Computed values

According to r²SCAN+rVV10, LiYMg₁₈Se₂₀(0001) surface in P3m1, no. 156 has a specific surface energy of 0.32 J/m2.
According to r²SCAN+rVV10, chalcopyrite ZnGeSb₂(103) surface (remark: may be polar) has a specific surface energy of 0.78 J/m2.
At the DFT-r2SCAN level, Mg₂Ta₂Mo₃N₈(010) surface in Cmcm, no. 63 shows a specific surface energy of 2.47 J/m2.
According to DFT-r2SCAN, Ta₃O₆N(010) surface in Cm, no. 8 has a specific surface energy of 1.11 J/m2.